First-principles data

r2SCAN meta-GGA run on tetragonal ordered SrPd2In0.5Ga1.5 (P-4m2, #115) (remark: metallic, and in good metals electrons carry most of the heat) finished: ratio of bulk to shear moduli (K/G) = 4.16, P-wave velocity V_P = 3.87 km s⁻¹, transverse speed of sound = 1.65 km s⁻¹, average speed of sound = 1.87 km s⁻¹, θ_D = 202 K, κ_ph,min = 0.53 W/m-K